When ordered Sr₀.₅Ca₀.₅PtGa₂ in Amm2, orthorhombic is calculated with r2SCAN meta-GGA, the g(E_F) is 0.40 per eV per atom.

We ran r2SCAN meta-GGA on Sc₃Mg₃PdPt₂ in P6̄2m, hexagonal and found that its g(E_F) is 0.91 per eV per atom.

When MgHf₂C in R3̄m, rhombohedral is calculated with r2SCAN meta-GGA, the g(E_F) is 0.49 per eV per atom.

We ran r2SCAN meta-GGA on SrMgCuZn₂ in Imm2, orthorhombic and found that its g(E_F) is 0.54 per eV per atom.

When BaCuN in P42/mmc is calculated with r2SCAN meta-GGA, the g(E_F) is 0.15 per eV per atom.

When Mn₂FeCuN in P4/mmm, tetragonal is calculated with r2SCAN meta-GGA, the g(E_F) is 0.46 per eV per atom.

We ran r2SCAN meta-GGA on CeCm₄O₁₀ in I4/mmm, tetragonal and found that its g(E_F) is 0.47 per eV per atom.

When Tl₃BiPu₃Se₈ in R3̄m, rhombohedral is calculated with r2SCAN+rVV10, the g(E_F) is 0.74 per eV per atom.

We ran r2SCAN meta-GGA on Y₃Se₂S in Immm, orthorhombic and found that its g(E_F) is 0.45 per eV per atom.

We ran r2SCAN meta-GGA on Ca₉Sn₃N₂ in P3̄m1, trigonal and found that its g(E_F) is 0.47 per eV per atom.